Calculated properties

At the r2SCAN level, In₄Y₄La₃ (space group Immm, orthorhombic) shows a n(In 5s) per atom summed over filled states of 1.2, a barycentre of the filled part of the In 5s band referenced to the Fermi energy of -5.55 eV, a n(In 5p) per atom summed over filled states of 2.5 and a barycentre of the filled part of the In 5p band referenced to the Fermi energy of -1.42 eV.
At the r2SCAN level, Ba4Sn9Bi3 (space group P63/mmc) shows a n(Ba 5p) per atom summed over filled states of 6.0, a barycentre of the filled part of the Ba 5p band referenced to the Fermi energy of -14.08 eV, a n(Sn 5s) per atom summed over filled states of 1.7, a barycentre of the filled part of the Sn 5s band referenced to the Fermi energy of -6.86 eV, a n(Sn 5p) per atom summed over filled states of 2.8 and a barycentre of the filled part of the Sn 5p band referenced to the Fermi energy of -2.65 eV.
According to r2SCAN+rVV10, HgCaK₂Cl₆ (space group R3, rhombohedral) has a n(K 3p) per atom summed over filled states of 6.0, a normalized first moment of the occupied K 3p projected density of states about the VBM of -11.37 eV, a n(Hg 5d) per atom summed over filled states of 10, a normalized first moment of the occupied Hg 5d projected density of states about the VBM of -4.92 eV, a n(Cl 3p) per atom summed over filled states of 5.7 and a normalized first moment of the occupied Cl 3p projected density of states about the VBM of -1.20 eV.
At the r2SCAN+rVV10 level, PtCeCl₆ (space group C2/m, monoclinic) shows a n(Ce 5d) per atom summed over filled states of 1.9, a n(Ce 4f) per atom summed over filled states of 1.0, a normalized first moment of the occupied Ce 4f projected density of states about the VBM of -1.43 eV, a n(Pt 5d) per atom summed over filled states of 8.5, a normalized first moment of the occupied Pt 5d projected density of states about the VBM of -1.84 eV and a n(Cl 3p) per atom summed over filled states of 5.3.
At the r2SCAN level, MgSc₂Y (space group P4mm, tetragonal) shows a n(Y 4d) per atom summed over filled states of 2.3, a barycentre of the filled part of the Y 4d band referenced to the Fermi energy of -1.04 eV, a n(Sc 3d) per atom summed over filled states of 1.9 and a barycentre of the filled part of the Sc 3d band referenced to the Fermi energy of -0.88 eV.
At the r2SCAN+rVV10 level, GdKFr₂Cl₆ (space group Fm3̄m, cubic) shows a n(K 3p) per atom summed over filled states of 6.0, a normalized first moment of the occupied K 3p projected density of states about the VBM of -10.58 eV, a n(Gd 5d) per atom summed over filled states of 1.7, a n(Gd 4f) per atom summed over filled states of 7.1, a normalized first moment of the occupied Gd 4f projected density of states about the VBM of -2.51 eV and a n(Cl 3p) per atom summed over filled states of 5.6.
According to r2SCAN+rVV10, C5H9Cl5MoNO2 (space group P21) has a n(N 2p) per atom summed over filled states of 3.6, a normalized first moment of the occupied N 2p projected density of states about the VBM of -8.14 eV, a n(H 1s) per atom summed over filled states of 0.6, a normalized first moment of the occupied H 1s projected density of states about the VBM of -6.24 eV, a n(Mo 4d) per atom summed over filled states of 3.9 and a normalized first moment of the occupied Mo 4d projected density of states about the VBM of -4.27 eV.
At the r2SCAN level, IrAlLaO₆ (space group P3̄1c, trigonal) shows a n(Ir 5d) per atom summed over filled states of 6.0, a normalized first moment of the occupied Ir 5d projected density of states about the VBM of -4.93 eV, a n(O 2p) per atom summed over filled states of 4.9 and a normalized first moment of the occupied O 2p projected density of states about the VBM of -3.04 eV.